DFT results

## PbHfO<sub>3</sub> (No. 160), -0.75% biaxial strain in the (0001) plane
HSE06 results
strain normal to the (0001) plane: 0.616 %

## NiAs-type MgTe (P63/mmc), +1.5% biaxial strain in the (0001) plane
r²SCAN results
strain normal to the (0001) plane: -0.769 %